Formula  Symmetry  Case  Method  Result
AlLaPd2  P63/mmc, no. 194  -  r²SCAN  interband imaginary permittivity ε″ at 0.5 eV 83; interband imaginary permittivity ε″ at 0.75 eV 43; interband imaginary permittivity ε″ at 1 eV 25; interband imaginary permittivity ε″ at 1.25 eV 13; interband imaginary permittivity ε″ at 1.5 eV 9.6; interband imaginary permittivity ε″ at 2 eV 9.3
GaSe  C2/m, no. 12  P_{Se} center, 4i site at (0.34, 0, 0.32), under the growth conditions most favorable for the defect  r2SCAN+rVV10 with HSE06 band edges  defect formation energy of the +1 charge state for EF at the valence band edge 1.72 eV; defect formation energy of the 0 charge state for EF at the valence band edge 1.32 eV; defect formation energy of the -1 charge state for EF at the valence band edge 1.80 eV